Calculated properties

When Co1 Fe2 in I4/mmm is calculated with r2SCAN, the magnetisation μ0M in r2SCAN is 2.50 T.